| Crystal | Space group | Case | Functional | Result |
|---|---|---|---|---|
| La3NiO | Pnma | spin-orbit: if heavy | r2SCAN meta-GGA | electrical resistivity of a square nanowire 8 nm wide at 300 K (r2SCAN, with any SOC correction) 163.7 μΩ·cm |
| Sc6Se5 | C2/m | - | r2SCAN meta-GGA | electrical resistivity of a square nanowire 8 nm wide at 300 K (r2SCAN, with any SOC correction) 138.9 μΩ·cm; τ_Drude (300 K, r2SCAN, SOC-corrected where applicable) 8.4 fs; r2SCAN Ziman electron-phonon resistivity at 77 K, SOC-corrected where applicable 19.09 μΩ·cm; unscreened free-carrier plasma energy (r2SCAN meta-GGA, any SOC correction included) 2.26 eV; (1/ρ)(dρ/dT) of the phonon-limited resistivity at 300 K in r2SCAN with any SOC correction 0.359 % per K; ratio of worst-direction to best-direction resistivity in r2SCAN, after any SOC correction 1.15 |
| V2GaC MAX phase | - | - | r2SCAN meta-GGA | electrical resistivity of a square nanowire 8 nm wide at 300 K (r2SCAN, with any SOC correction) 26.8 μΩ·cm; τ_Drude (300 K, r2SCAN, SOC-corrected where applicable) 14.0 fs; r2SCAN Ziman electron-phonon resistivity at 77 K, SOC-corrected where applicable 1.72 μΩ·cm; r2SCAN plasma frequency 4.00 eV; (1/ρ)(dρ/dT) of the phonon-limited resistivity at 300 K in r2SCAN with any SOC correction 0.437 % per K; ratio of worst-direction to best-direction resistivity in r2SCAN, after any SOC correction 2.46 |
| Ni3ZnAl2 | P4/mmm | spin-orbit: if heavy | r2SCAN meta-GGA | electrical resistivity of a square nanowire 8 nm wide at 300 K (r2SCAN, with any SOC correction) 16.5 μΩ·cm |